| Formula | Space group | Functional | Minimum directional plasma frequency [eV] | Maximum plasma frequency over all directions [eV] | a-axis plasma frequency [eV] | Plasma frequency ωp along b [eV] | Plasma frequency for light polarized along c [eV] | Fermi velocity (RMS average) [10⁵ m/s] |
|---|---|---|---|---|---|---|---|---|
| orthorhombic TaNiAs | No. 62 | r2SCAN+rVV10 | 2.14 | 2.38 | 2.38 | 2.14 | 2.20 | 5.00 |
| trigonal Bi4InSe7 | No. 164 | r2SCAN+rVV10 | 0.62 | 1.80 | 1.80 | 1.80 | 0.62 | 1.87 |